compound	space group	case	functional	remark	result	measured
Na2InNpSe4	No. 10	-	r²SCAN+rVV10	-	average Bader volume of Na 9.6 Å³; average Bader volume of In 17.6 Å³; average Bader volume of Np 21.6 Å³; average Bader volume of Se 36.0 Å³	-
Hf6NiGa2	No. 189	-	r2SCAN	-	DOS at the Fermi level 0.86 per eV per atom	-
Au6ZnGe2	No. 12	-	r2SCAN	-	average Bader charge of Au -0.28 e; average Bader charge of Zn 0.64 e; average Bader charge of Ge 0.52 e	-
Mg2Ga13	R-3m	-	r2SCAN	-	Drude plasma frequency 4.62 eV; RMS Fermi velocity 6.38 ×10⁵ m/s; product of resistivity and mean free path 16.1 ×10⁻¹⁶ Ω m²; minimum unscreened plasma frequency 3.83 eV; maximum plasma energy ħω_p 4.97 eV; ρλ along the most favorable axis 14.2 ×10⁻¹⁶ Ω m²	-
BaAg7Zn5	No. 44	-	r2SCAN	-	L* 90; colour parameter a* 0.00; CIELAB b* 4; C* (CIELAB color) 4	-
Pd3AuSn6	No. 166	(11-20) slab, 6.6-Å-thick slab	r²SCAN+SOC	doubtful: it includes the strain energy of another functional's geometry	surface energy γ 0.73 J/m^2	-
Os2Si3 (osmium sesquisilicide)	No. 60	-	B3LYP	-	computed direct band gap 1.82 eV	band gap = 2.3 eV (Ru2Si3 type, orthorhombic, 300 K, direct)
Cu2Sb	P4/nmm	-	r2SCAN	-	zz component of the Sb electric-field-gradient tensor in its principal axis system -8.17 ×10²¹ V/m²; asymmetry parameter η of the Sb EFG tensor 0.00; absolute value of eQV_zz/h at the antimony nucleus 107 MHz; max. NQR freq. (Sb) 32.2 MHz	-
MgRuIrSi	No. 216	-	r2SCAN	-	average Bader charge of Mg 1.62 e; average Bader charge of Ru -0.79 e; average Bader charge of Ir -1.58 e; average Bader charge of Si 0.75 e	-
Pm-3m BaMoO3(111)/P63/mmc V2GaC(0001) stack	-	-	r²SCAN+rVV10	-	ideal work of separation (W_sep) 3.03 J/m^2; minimum distance across the interface d_min 2.57 Å; contact potential difference Φ(film) − Φ(substrate) -0.98 eV	-
LuUF6	Fm-3m	-	r²SCAN+U	-	average Bader volume of Lu 12.0 Å³; average Bader volume of U 21.1 Å³; average Bader volume of F 18.3 Å³	-
FePd4Cu4	No. 139	-	r2SCAN	-	unscreened plasma energy of the conduction electrons 5.75 eV; minimum unscreened plasma energy over polarizations 5.67 eV; plasmonic quality factor −ε1/ε2 at 633 nm 0.52; solar-weighted absorptance of an optically thick sample 32 %; visible light transmission (VLT) through a 10 nm film 21 %; hyperbolic spectral bandwidth Δ(ħω) 0.00 eV	-
Mg2V4O9	No. 15	-	r²SCAN+U	-	magnetic polarization J 0.47 T; degree of spin polarisation at the Fermi energy 100 %	-
K2Pu2Cl7	Cmmm	-	r²SCAN+rVV10	-	atomic volume 30.2 Å³/atom	-
Pd2IrSe6	No. 12	-	r²SCAN+rVV10	-	electron occupation of the 4d subshell per palladium atom 8.7; palladium 4d band centre (filled states only, Fermi level at zero) -3.93 eV; electron occupation of the 5d subshell per iridium atom 7.7; iridium 5d band centre (filled states only, Fermi level at zero) -2.81 eV; electron occupation of the 4p subshell per selenium atom 4.2; selenium 4p band centre (filled states only, Fermi level at zero) -3.54 eV	-
Na3Li(NO3)4	No. 155	-	r²SCAN shifted to the HSE06 gap	-	lowest photon energy with direct absorption coefficient α_dir ≥ 1 μm⁻¹ 6.06 eV; computed energy difference ΔE (absorption onset minus band gap) 1.05 eV; lowest photon energy with direct absorption coefficient α_dir ≥ 10 μm⁻¹ 6.15 eV; direct absorption coefficient at 589 nm 0.00 per μm; ideal solar cell efficiency for a 0.5 μm thick absorber with direct absorption only 0.0 %	-